{"formula": "NaCuTe", "sg": "P4/nmm", "xc": "hybrid DFT (HSE06)", "magnetic moment [μB per formula unit]": 0.00}
{"formula": "CoPd2", "sg": "Pnma", "xc": "DFT (r2SCAN)", "magnetic moment [μB per formula unit]": 2.81}
{"formula": "BaCaRu2O6", "sg": "I-42m", "xc": "hybrid DFT (HSE06)", "remark": "another spin order may be lower", "magnetic moment [μB per formula unit]": 4.0}
{"formula": "C18H22CoN4O16", "sg": "P-1", "xc": "r2SCAN+rVV10", "magnetic moment [μB per formula unit]": 3.00}
{"formula": "Ta3W2Mo4", "sg": "P-3m1", "xc": "r2SCAN+rVV10", "magnetic moment [μB per formula unit]": 0.00}
{"formula": "Co2IrLa", "sg": "C2/m", "xc": "hybrid DFT (HSE06)", "remark": "another spin order may be lower", "magnetic moment [μB per formula unit]": 4.03}
{"formula": "RbTi2(PO4)3", "sg": "R-3c", "xc": "r2SCAN+rVV10", "magnetic moment [μB per formula unit]": 0.00}
{"formula": "Co7Mo3Nb2W", "sg": "R3m", "xc": "DFT-PBEsol", "remark": "another spin order may be lower", "magnetic moment [μB per formula unit]": 1.63}
{"formula": "ZnAlAsSe", "sg": "R3m", "xc": "r2SCAN+rVV10", "magnetic moment [μB per formula unit]": 0.00}
{"formula": "SmIO5", "sg": "C2/c", "xc": "DFT (r2SCAN)", "remark": "4f moments left out", "magnetic moment [μB per formula unit]": 0.00}
{"formula": "Co2Mg5O7", "sg": "C2/m", "xc": "r2SCAN+U", "magnetic moment [μB per formula unit]": 0.00}
{"formula": "IrSiO4", "sg": "Cmmm", "xc": "DFT (r2SCAN)", "magnetic moment [μB per formula unit]": 0.00}
{"formula": "HfZrVSe6", "sg": "P3m1", "xc": "DFT (LDA)", "remark": "another spin order may be lower", "magnetic moment [μB per formula unit]": 1.81}
{"formula": "Ag8Mn", "sg": "I4/mmm", "xc": "hybrid DFT (HSE06)", "remark": "not the ground state", "magnetic moment [μB per formula unit]": 4.76}
{"formula": "Ru3Mo2Co", "sg": "P-6m2", "xc": "DFT-PBEsol", "remark": "another spin order may be lower", "magnetic moment [μB per formula unit]": 1.48}
{"formula": "Ag2CoAl", "sg": "P3m1", "xc": "revTPSS", "remark": "doubtful; another spin order may be lower", "magnetic moment [μB per formula unit]": 1.20}